Simulation summary

With r²SCAN, we obtain for Pd3MnLa2As4 (P-4m2) a magnetic moment of 0.00 μB per formula unit.